Computed values

Formula	Space group	Functional	Cell volume (6 atoms) [Å³]
Zn2In2GaGe	P1	r2SCAN	119.9